HSEsol+SOC predicts that NbRu3 in P63/mmc has a volume of the conventional unit cell of 112.0 Å³, a number of formula units Z of 2 and a volume per atom of 14.00 Å³. SCAN+rVV10 gives PtPbSeTe in #31 a volume of the conventional unit cell of 199.6 Å³ and a number of atoms in the cell of 8. vdW-DF-cx predicts that KNi2S2 in #139 has a volume of the conventional unit cell (Z = 2) of 172.9 Å³. HISS+SOC gives LaAuGe in #187 a volume of the conventional unit cell of 71.80 Å³ and a number of atoms in the cell of 3. DFT (LDA) predicts that Sc2Ge3Te6 in R3m has a volume of the conventional unit cell (hexagonal axes) of 884.9 Å³ and a number of atoms in the cell of 33. optB88-vdW gives IO3 in #2 a volume of the conventional unit cell (Z = 4) of 223.5 Å³. DFT-r2SCAN gives CuZnBeAlTe4 in #82 a volume of the conventional unit cell (Z = 2) of 422.6 Å³. PET-OMAD-S (machine-learned potential) predicts that Pt6Si2Ge in #174 has a volume of the conventional unit cell (9 atoms) of 131.4 Å³. DFT-r2SCAN predicts that B4P4N4Se3 in #12 has a volume of the conventional unit cell of 2552 Å³, a number of atoms in the cell of 120 and a volume per atom of 21.27 Å³. DFT-r2SCAN predicts that L12 Pt3Ag has a volume of the conventional unit cell of 62.61 Å³ and a number of formula units Z of 1. vdW-DF2 gives Rb(H2SeO3)(HSeO3) in P212121 a volume of the conventional unit cell (48 atoms) of 709.0 Å³. r2SCAN+rVV10 gives K2MgSnI6 in R3 a volume of the conventional unit cell (hexagonal axes, 30 atoms) of 1261 Å³. DFT-r2SCAN gives Ga2PSb in R3m a volume of the conventional unit cell (hexagonal axes) of 293.3 Å³, a number of formula units Z of 3 and a volume per atom of 24.44 Å³. r2SCAN+rVV10 predicts that Rb2Na3CuAs2 in #194 has a volume of the conventional unit cell (16 atoms) of 461.8 Å³ and a volume per atom of 28.86 Å³. GFN1-xTB (tight binding) predicts that Ga4BAs5 in I-4 has a volume of the conventional unit cell (20 atoms) of 426.7 Å³. optB86b-vdW predicts that Ti2CH2 in #164 has a volume of the conventional unit cell of 41.30 Å³, a number of formula units Z of 1 and a volume per atom of 8.260 Å³. DFT-HSE06 predicts that HfPdAgGa in #216 has a volume of the conventional unit cell of 271.0 Å³ and a number of atoms in the cell of 16. DFT-r2SCAN predicts that PtNiCu2Al4 in #47 has a volume of the conventional unit cell (8 atoms) of 104.1 Å³. DFT-r2SCAN predicts that NiVO4 in #15 has a volume of the conventional unit cell of 265.0 Å³ and a number of formula units Z of 4. optB88-vdW predicts that HfAu3 in #59 has a volume of the conventional unit cell (8 atoms) of 146.6 Å³. DFT-PBE gives Cu3TaSe4 in #215 a volume of the conventional unit cell (8 atoms) of 189.3 Å³. DFT-r2SCAN predicts that cubic KSbO3 has a volume of the conventional unit cell of 889.8 Å³ and a number of atoms in the cell of 60. r2SCAN+rVV10 predicts that SbAs in Pbam has a volume of the conventional unit cell of 219.9 Å³, a number of formula units Z of 4 and a volume per atom of 27.49 Å³. r2SCAN+rVV10 predicts that TiNb2Te6 in #162 has a volume of the conventional unit cell of 244.7 Å³, a number of atoms in the cell of 9 and a volume per atom of 27.19 Å³.